First-principles data

Task: estimate the HSE06, as a correction to r2SCAN+rVV10 result for Sr3MoO6(21-34) surface (R-3) (remark: about 0.5 eV less on a face of like energy).
Answer: surface HSE06 ionization potential 5.73 eV and surface EA (HSE06) 1.79 eV

Task: estimate the r2SCAN with spin-orbit coupling in second variation result for Fe2Pt (I4/mmm).
Answer: r2SCAN m_orb at the site with the largest local moment 0.038 μB

Task: estimate the r²SCAN result for Pd4GaGe3 (Pm).
Answer: atomic volume 16.0 Å3/atom

Task: estimate the r²SCAN result for Co4Ni4Rh (I4/mmm).
Answer: n(Co 3d) per atom summed over filled states 7.7, band center ε_3d − EF of occupied Co states -2.86 eV, n(Ni 3d) per atom summed over filled states 8.8, band center ε_3d − EF of occupied Ni states -2.27 eV, n(Rh 4d) per atom summed over filled states 8.4 and band center ε_4d − EF of occupied Rh states -3.28 eV

Task: estimate the r2SCAN shifted to the HSE06 gap result for CsCuRhF6 (Imma).
Answer: threshold energy for direct absorption of 1 per micrometer 3.70 eV, calculated offset of the absorption onset above the band gap 0.45 eV, threshold energy for direct absorption of 10 per micrometer 3.80 eV, coefficient of direct absorption for 589 nm light 0.00 per μm and photovoltaic efficiency limit of a 0.5 μm film from direct optical transitions 0.6 %

Task: estimate the r²SCAN result for Cu6IrO8Cl (Fm-3m).
Answer: Cu–O nearest-neighbor distance 1.91 angstrom, Ir–O nearest-neighbor distance 2.12 angstrom and Cu–Cl nearest-neighbor distance 3.20 angstrom

Task: estimate the r2SCAN+U result for Na2CuVF7 (Pnma).
Answer: hole eff. mass (b direction) 6.4 m₀, a-axis hole effective mass 7.0 m₀ and mh* (∥ c) 9.3 m₀

Q: What does PET-OMat-S (machine-learned potential) give for ordered Hf0.5Ti0.5Pd2 (P4/mmm)?
A: The total energy with respect to the Cmmm-ordered phase is 0.626 meV atom⁻¹.

Task: estimate the r2SCAN+rVV10 with HSE06 band edges result for a Rb2HgO2 (001) (I4/mmm)/Ge (110) (Fd-3m) heterostructure, fit 4.
Answer: VBM of Rb2HgO2 relative to Ge -0.864 eV and CBM of Rb2HgO2 relative to Ge 1.86 eV

Q: What does r2SCAN+rVV10 give for terbium tritelluride (TbTe3) (Cmcm)?
A: The average Tb Bader charge is 1.72 e and the average Te Bader charge is -0.57 e.

Task: estimate the r²SCAN result for GdCo (R-3m) (remark: not an altermagnet).
Answer: current spin polarization P (maximized over direction) 0.00 %, maximum altermagnetic spin splitting 0.00 eV and avg. altermagnetic splitting ΔE_avg 0.000 eV

Task: estimate the r²SCAN result for YMg4Cu2 (P42/mnm).
Answer: copper electric field gradient (Vzz) 1.96 ×10²¹ V/m², Cu quadrupolar asymmetry parameter ηQ 0.43, Cu quadrupolar coupling constant CQ (absolute value) 10.4 MHz and max. NQR freq. (Cu) 5.36 MHz